Computed values

a photodiode's simulation (drift-diffusion, with HSE06's gap and carriers and r2SCAN+rVV10's spectrum) gives orthorhombic SrAu<sub>2</sub>GeS<sub>4</sub> (I222) (remark: for evenly absorbed light, since the calculation absorbs none) a photodiode 3 dB bandwidth of 2.14 GHz and a saturation photocurrent per unit area of 469.2 A/cm².
a photodiode's simulation (drift-diffusion, with HSE06's gap and AMSET on r2SCAN's bands) gives orthorhombic CuBSe<sub>2</sub> (Pna2<sub>1</sub>) (wavelength: 355, thickness: 2000, diameter: 80, bias: 5, gap: HSE06, bands: semilocal) a photodiode 3 dB bandwidth of 9.48 GHz, a quantum efficiency under 355 nm illumination of 100 %, a product of 3 dB bandwidth and QE of 9.48 GHz and a saturation photocurrent per unit area of 695.4 A/cm².